Computed values

r2SCAN run on (110)-oriented beta-lithium aluminide surface, terminated by LiAl over LiAl finished: outer atoms move out from slab middle (Li) = 0.19 Å, outer atoms move out from slab middle (Al) = -0.04 Å
r2SCAN run on Ta2Co3Rh3 in Pmmm finished: mean Bader basin volume (Ta) = 12.4 Å³, mean Bader basin volume (Co) = 11.6 Å³, mean Bader basin volume (Rh) = 15.9 Å³
r²SCAN+rVV10 with HSE06 band edges run on Im-3m Mo (110) deposited on P-3m1 SrMg2Sb2 (0001) (remark: this method failed a lab check: a barrier's change between two metals on one substrate) finished: electron barrier = 0.112 eV, hole barrier = 1.18 eV
r²SCAN+rVV10 run on TaMoTe4 in Pmn21 finished: colour CIELAB (L*) = 68, colour CIELAB (a*) = 1, colour CIELAB (b*) = -2, colour CIELAB (C*) = 2
r²SCAN+rVV10 run on silicon germanium boron lanthanum oxide glass (Ge/(Si+Ge+B+La) = 0.15, B/(Si+Ge+B+La) = 0.11, La/(Si+Ge+B+La) = 0.09) (remark: a learned potential made the glass) finished: Cahill-Pohl minimum thermal conductivity at 300 K = 0.87 W/(m K), Cahill-Pohl minimum thermal conductivity at high temperature = 0.96 W/(m K), longitudinal speed of sound = 4.85 km/s, transverse speed of sound = 2.78 km/s
r²SCAN+rVV10 with HSE06 band edges run on Fm-3m Ba2MgWO6 (110)/Fd-3m Ge (110) heterojunction, fit 2 finished: valence offset (film less substrate) = -4.12 eV, conduction offset (film less substrate) = -0.498 eV
LDA run on barium zincate in R-3m finished: computed band gap = 2.33 eV
rev-vdW-DF2 run on Ta2Nb9 in C2/m, neutral Nb vacancy (site 3 of 5), 33-atom cell, Nb-rich growth conditions (remark: doubtful: it includes the strain energy of another functional's geometry) finished: formation energy = 3.05 eV
r2SCAN run on K2LiPaO4 in P2/m finished: mean Bader charge (K) = 0.82 e, mean Bader charge (Li) = 0.91 e, mean Bader charge (Pa) = 2.83 e, mean Bader charge (O) = -1.35 e
r²SCAN+rVV10 run on Mg2CdBr6·12H2O in R-3 finished: field gradient Vzz (Mg) = 0.012 ×10²¹ V/m², field gradient's asymmetry (Mg) = 0.00, quadrupole coupling size (Mg) = 0.060 MHz, highest NQR line (Mg) = 0.018 MHz, field gradient Vzz (Cd) = -0.57 ×10²¹ V/m², field gradient's asymmetry (Cd) = 0.00
HSE06 run on C10H6O6 in C2/c finished: computed least direct gap = 3.24 eV, computed band gap with spin-orbit coupling = 3.22 eV
r2SCAN run on LiCa4Ag3 in Pmm2 finished: electrons outside the atoms per formula unit = 0.31
r²SCAN+rVV10 run on MgSn3Te4 in P4/mmm finished: rms displacement along one axis at 298 K (Mg) = 0.174 Å, rms displacement along one axis at 298 K (Sn) = 0.122 Å, rms displacement along one axis at 298 K (Te) = 0.107 Å
r2SCAN run on PtCuZn in Imm2 finished: bulk modulus = 179 GPa
r2SCAN run on Heusler LiNi2Ge finished: plasma frequency = 6.52 eV, rms Fermi velocity = 5.53 ×10⁵ m/s, resistivity times mean free path = 6.74 ×10⁻¹⁶ Ω m²
r2SCAN run on HfSn in P213 finished: mean Bader charge (Hf) = 1.12 e, mean Bader charge (Sn) = -1.12 e
r2SCAN run on LaCuO3 in Ama2, 300 K finished: lattice thermal conductivity within one 100 nm grain (a) = 7.1 W/(m K), lattice thermal conductivity within one 100 nm grain (b) = 4.7 W/(m K), lattice thermal conductivity within one 100 nm grain (c) = 4.3 W/(m K)
r2SCAN run on Pr3Si2 in P4/mbm finished: unscreened plasma energy of free electrons = 2.17 eV, lowest plasmon = 13.35 eV, sunlight absorbed by an opaque piece = 49 %, daylight through a 10 nm film = 32 %, width of hyperbolic range = 0.00 eV, mean interband ε2 from 800 to 2500 nm = 33
r2SCAN run on ordered Ta0.5Nb0.5N in P63/mmc finished: formation energy = -1.33 eV/atom
r2SCAN run on K2Sn2Si2O7 in P-3m1, at 300 K finished: frequency below which heat is carried in 100 nm grains (50%) = 73 cm-1, frequency below which heat is carried in 100 nm grains (90%) = 180 cm-1
r²SCAN+rVV10 with independent particles and HSE06's gap, at 589 nm run on BaTb2S4 in Pnma (remark: 4f levels left out) finished: birefringence at 589 nm, if that lies below the direct gap = 0.063, refractive index at 589 nm, if that lies below the direct gap = 2.48
r2SCAN run on bismuth oxide in Fdd2 finished: computed band gap = 2.31 eV [lab value: Bi2O3 (phase not stated): band gap = 2.8 eV (300 K, direct)]
r2SCAN run on FeSbTe in P21/c, uniaxially strained by +0.75% along [100] (remark: doubtful) finished: electron effective mass = 2.74 m_e
r2SCAN run on Cu2BeSnS4 in I-42m finished: lattice thermal conductivity along c at 300 K by the Boltzmann equation in r2SCAN = 6.88 W/(m K)